Calculations on TaNi5Rh2 [Pbam] with r²SCAN yield a unit cell volume (Z = 2) of 196.2 Å³.

With r²SCAN, we obtain for Cs2Zn3N2S [R-3m] a cell volume (hexagonal axes) of 556.6 Å³, a number of formula units Z of 3 and a volume per atom of 23.19 Å³.

With MACE-MPA-0 (machine-learned potential), we obtain for Co4CuAl5 [P4/mmm] a unit cell volume (10 atoms) of 118.4 Å³ and a volume per atom of 11.84 Å³.

With r²SCAN, we obtain for post-perovskite CaSnO3 a unit cell volume of 243.6 Å³ and a number of atoms in the cell of 20.

Calculations on Rb2IrF6 [P-3m1] with r²SCAN yield a conventional cell volume (Z = 1) of 146.2 Å³.

With vdW-DF-cx, we obtain for Zr3Te5Se [R3] a cell volume V (hexagonal axes) of 763.6 Å³ and a number of atoms in the cell of 27.

Calculations on ordered Hf0.5Zr0.5O2 [Pc] with GGA-PBE yield a conventional cell volume of 138.1 Å³ and a number of atoms in the cell of 12.

With HSE03, we obtain for Sc2Ni2Ge [Immm] a volume of the unit cell of 156.7 Å³, a number of atoms in the cell of 10 and a volume per atom of 15.67 Å³.

Calculations on chalcopyrite ZnGeAs2 with r2SCAN+D3(BJ) yield a unit cell volume of 355.0 Å³, a number of atoms in the cell of 16 and a volume per atom of 22.19 Å³.

With r2SCAN+rVV10, we obtain for ZnAl3As3I2 [C2221] a cell volume (36 atoms) of 970.9 Å³.

Calculations on pyrite IrS2 with PBE+D3(BJ) yield a unit cell volume (12 atoms) of 184.1 Å³ and a volume per atom of 15.34 Å³.

Calculations on LaAu2Zn2 [I4/mmm] with GAM yield a conventional cell volume of 228.8 Å³, a number of atoms in the cell of 10 and a volume per atom of 22.88 Å³.